NaNi2O3 in P-3m1 was studied in DFT-r2SCAN (remark: the magnetic order is undecided), where its total magnetic moment per atom equals 0.5 Bohr magnetons per atom.